Computed values

Calculations on a V_Ge^× center in W5Ge3 [I4/mcm] (Wyckoff 4a, (x, y, z) = (0, 0, 0.25), Ge-rich chemical potentials) with r2SCAN yield an unrelaxed E_form of 0.62 eV and a change in total magnetic moment of 0.0 μ_B. With r2SCAN, we obtain for a V_Cu^× center in CsCl-type CuPd (Cu-rich limit) an unrelaxed E_form of 1.51 eV and a change in total magnetic moment of 0.0 μ_B. With r2SCAN, we obtain for a V_Sr^× center in Sn2Ag2Sr [I4/mmm] (Sr-rich limit) an unrelaxed E_form of 3.67 eV and a change in total magnetic moment of 0.0 μ_B. Calculations on a neutral Au vacancy in La3Au3Sb4 [I-43d] (Au-rich) with r2SCAN+rVV10 yield an unrelaxed E_form of 1.35 eV. With r2SCAN, we obtain for a V_W^× center in Mn4WTa [P-3m1] (W-rich limit) (remark: ends as Mn on W's site beside a vacancy of Mn) an unrelaxed E_form of 3.57 eV and a change in total magnetic moment of 0.3 μ_B. Calculations on a neutral Zr vacancy in ZrIr3B4 [P63/m] (Zr-rich) with r2SCAN yield an unrelaxed E_form of 3.31 eV and a change in total magnetic moment of 0.0 μ_B. Calculations on a V_O^× center in orthorhombic perovskite neodymium gallate (Wyckoff position 4c at (0.48, 0.25, 0.58), O-rich limit) with r2SCAN yield an unrelaxed E_form of 5.88 eV and a change in net magnetisation with 4f moments omitted of 0.0 μ_B. Calculations on a V_Ti^× center in TaTi3C4 [Cmmm] (4f position, fractional coordinates 0.25, 0.25, 0.5, Ti-rich chemical potential) with r2SCAN yield an unrelaxed E_form of 8.04 eV and a change in total magnetic moment of 0.0 μ_B.